Simulation summary

Calculations on Rh2CeP2 in P4/nmm with r2SCAN yield a magnetic moment of 0.00 μB/formula unit.

Calculations on La2FeRuSi4 in Amm2 with r2SCAN yield a magnetic moment per formula unit of 0.00 μB.